Calculated properties

gallium phosphide (GaP) (R-3m)
functional: GFN1-xTB (tight binding)
conventional cell volume (hexagonal axes): 282.7 Å³
number of formula units Z: 6

SeO (Ama2)
functional: r2SCAN+D3(BJ)
volume of the conventional unit cell: 138.7 Å³
number of atoms in the cell: 8

SnSiN2O (Cc)
functional: PBE
volume of the unit cell (20 atoms): 305.7 Å³
volume per atom: 15.28 Å³

Pt3In5Bi (P3m1)
functional: r2SCAN+rVV10
unit-cell volume (Z = 1): 200.8 Å³